Computed values

In2SbBi (space group P4mm) by PBE+D3(BJ) -> volume of the unit cell 113.5 Å³, number of atoms in the cell 4, volume per atom 28.37 Å³
Co2GeS2Se (space group No. 4) by MACE-MPA-0 (machine-learned potential) -> unit cell volume 177.5 Å³, number of formula units Z 2
Ba2Sc2Sn2O (space group No. 139) by LDA -> unit cell volume 358.9 Å³, number of formula units Z 2
Ir5Be3Si2 (space group No. 19) by r²SCAN -> cell volume 486.8 Å³, number of atoms in the cell 40, volume per atom 12.17 Å³
SrCaTi2O6 (space group No. 121) by PBEsol -> unit-cell volume 228.3 Å³, number of atoms in the cell 20
LaBiAl2O6 (space group No. 121) by PET-OMat-S (machine-learned potential) -> cell volume V (20 atoms) 221.1 Å³
BaAs2O6 (space group No. 193) by HSE06 -> volume of the unit cell 241.2 Å³, number of atoms in the cell 18, volume per atom 13.40 Å³
CuAgSn8 (space group No. 21) by SOGGA -> unit-cell volume 473.8 Å³, number of formula units Z 2
WSSe (space group R3m) by LDA -> cell volume (hexagonal axes, Z = 3) 164.3 Å³
BaO3 (space group No. 113) by HSE06 -> cell volume V (8 atoms) 116.8 Å³, volume per atom 14.60 Å³
Ni6AlGe (space group No. 123) by PBE -> unit cell volume (8 atoms) 91.23 Å³, volume per atom 11.40 Å³
Ga2S3 (space group No. 166) by r²SCAN+D3(BJ) -> volume of the unit cell (hexagonal axes, Z = 3) 281.7 Å³, volume per atom 18.78 Å³